Computed values

When a TiSe2(0001)/Ni(110) stack is calculated with r2SCAN+rVV10, the work of separation per unit area is 1.69 J/m², the shortest interatomic distance across the interface is 2.28 Å and the Φ(TiSe2) − Φ(Ni) is 1.14 eV. When Li at the Zn position in As1 Sb1 Sn1 Zn1 (Cc) is calculated with DFT-HSE06, the transition level ε(-/0) measured from the VBM is 0.01 eV and the transition level ε(-/0) measured down from the CBM is 0.50 eV. When Ni at the Mg position in Cd2 Mg2 Se3 Te1 (C2) (in the growth that favours it most) is calculated with r2SCAN+rVV10 with HSE06 band edges, the ΔEf(q = +2) with the Fermi energy at the VBM is 0.70 eV, the ΔEf(q = +1) with the Fermi energy at the VBM is 0.21 eV, the ΔEf(q = 0) with the Fermi energy at the VBM is 0.64 eV, the ΔEf(q = -1) with the Fermi energy at the VBM is 2.72 eV and the ΔEf(q = -2) with the Fermi energy at the VBM is 5.98 eV. We ran r2SCAN+rVV10 on AuBr (P42/ncm) (at 300 K) and found that its median speed of the phonons responsible for heat conduction along the hardest heat-flow direction is 0.90 km s⁻¹ and its median lifetime of heat-carrying phonons along the direction of lowest thermal conductivity is 24 ps. When Cl8 Na3 Os1 (C222) is calculated with DFT-HSE06, the calculated energy gap is 0.74 eV. When Li3HF2 (P3m1) is calculated with DFT-HSE06, the calculated energy gap is 6.06 eV. When zircon-type PbThV2O8 (I-4m2) is calculated with DFT-r2SCAN, the atomic volume is 15.1 A^3/atom. We ran PBEsol0+SOC on CaAsH (P21/m) (on the lattice of SrAsH) and found that its lowest optical phonon frequency at Γ (imaginary shown as negative) is 72.27 cm⁻¹.